AgMn3Cl8 (C2/m); HSE06 with spin-orbit coupling where it matters, at 300 K (remark: without spin-orbit coupling); conduction-band DOS effective mass from HSE06 2.02 m0
defect chalcopyrite zinc thiogallate; HSE06 with spin-orbit coupling where it matters, at 300 K; conduction-band DOS effective mass from HSE06 0.24 m0